First-principles data

RhRuKAs2 (I-4m2, tetragonal)
functional: r2SCAN meta-GGA
imaginary dielectric function ε2 (interband only) at 3 eV: 10
imaginary dielectric function ε2 (interband only) at 5 eV: 4.1

ScBaGeF (P4/nmm, tetragonal), under biaxial strain of -1% in the (110) plane
functional: DFT (PBEsol)
energy relative to the unstrained structure: 1.297 meV/atom
average in-plane stress (tensile positive): -0.861 GPa